Computed values

| Formula | Symmetry | Case | Theory | Remark | Result | expt. |
|---|---|---|---|---|---|---|
| Al4(P2S6)3 | C2, #5 | sulfur monovacancy, site 4c at 0.08 0.02 0.76 | HSE06 | - | transition level above valence band (+1/0) 0.33 eV; transition level below conduction band (+1/0) 2.87 eV | - |
| SrGa2Si2O8 | C2/c | interstitial H | HSE06 | - | transition level above valence band (+1/-1) 4.12 eV; transition level below conduction band (+1/-1) 1.74 eV | - |
| sodium erbium oxide NaErO2 | C2/c, #15 | nitrogen incorporated on the oxygen sublattice, site 8f at 0.23 0.31 0.71 | HSE06 | 4f levels left out | transition level above valence band (+2/+1) 0.93 eV; transition level below conduction band (+2/+1) 4.94 eV; transition level above valence band (+1/0) 1.27 eV; transition level below conduction band (+1/0) 4.60 eV; transition level above valence band (0/-1) 2.50 eV; transition level below conduction band (0/-1) 3.37 eV | - |
| zinc-blende AlP | - | oxygen incorporated on the phosphorus sublattice | DD-RSH-CAM | - | transition level above valence band (0/-1) 2.19 eV; transition level below conduction band (0/-1) 0.31 eV | - |
| Ag3AuSeS | I2_13, #199 | gold monovacancy | r2SCAN with HSE06 band edges | - | transition level above valence band (+1/-1) 0.31 eV; transition level below conduction band (+1/-1) 0.70 eV | - |
| h-BN | P6_3/mmc, #194 | interstitial zinc atom | r2SCAN+rVV10 with HSE06 band edges | - | transition level above valence band (+2/+1) 2.17 eV; transition level below conduction band (+2/+1) 3.34 eV; transition level above valence band (+1/0) 2.75 eV; transition level below conduction band (+1/0) 2.77 eV; transition level above valence band (0/-1) 5.27 eV; transition level below conduction band (0/-1) 0.25 eV | - |
| zinc-blende GaSb | F-43m | Ga on Sb's site next to Ga on Sb's site | HSE06 | at or just beyond a band edge in HSE06 | transition level above valence band (-3/-4) 0.85 eV; transition level below conduction band (-3/-4) -0.09 eV | - |
| LiHo3Ge2O8F2 | C2/c, #15 | antimony incorporated on the germanium sublattice | DD-RSH-CAM | 4f levels left out | transition level above valence band (+1/-1) 5.64 eV; transition level below conduction band (+1/-1) 2.46 eV | - |
| Ba3Sn2P4 | P21/c | interstitial H | DD-RSH-CAM | - | transition level above valence band (+1/-1) 1.23 eV; transition level below conduction band (+1/-1) 0.20 eV | - |
| LaCuOS | P4/nmm, #129 | fluorine incorporated on the oxygen sublattice | HSE06 | - | transition level above valence band (+1/0) 2.87 eV; transition level below conduction band (+1/0) 0.02 eV | - |
| gallium sulfide Ga2S3 | Imm2, #44 | fluorine incorporated on the sulfur sublattice, site 2a at 0 0 0.24 | HSE06 | - | transition level above valence band (+1/-1) 1.67 eV; transition level below conduction band (+1/-1) 0.92 eV; transition level above valence band (-1/-3) 2.56 eV; transition level below conduction band (-1/-3) 0.02 eV | - |
| orthorhombic Ba2SiO4 | - | potassium incorporated on the barium sublattice, site 4c at 0.34 0.25 0.92 | r2SCAN with HSE06 band edges | further charges may be stable | transition level above valence band (0/-1) 1.12 eV; transition level below conduction band (0/-1) 5.30 eV | - |
| o'-P2O5 | - | nitrogen incorporated on the oxygen sublattice, site 4c at 0.23 0.25 0.01 | DD-RSH-CAM | - | transition level above valence band (0/-1) 3.75 eV; transition level below conduction band (0/-1) 6.48 eV | - |
| monoclinic WO3 | P21/c | interstitial Cu | r2SCAN with HSE06 band edges | further charges may be stable | transition level above valence band (+3/+2) 0.82 eV; transition level below conduction band (+3/+2) 2.08 eV; transition level above valence band (+2/+1) 2.37 eV; transition level above valence band (+1/0) 2.90 eV; transition level below conduction band (+1/0) 0.00 eV | - |
| rock-salt CdS | Fm-3m, #225 | phosphorus incorporated on the sulfur sublattice | r2SCAN with HSE06 band edges | - | transition level above valence band (0/-1) 0.88 eV; transition level below conduction band (0/-1) 0.36 eV | CdS (P63mc): defect level above the valence band = 0.78 eV (for P, deep acceptor, substitutional) |
| Ga8SbAs7 | F-43m | interstitial Sb | r2SCAN with HSE06 band edges | - | transition level above valence band (+1/0) 0.01 eV; transition level below conduction band (+1/0) 0.90 eV | - |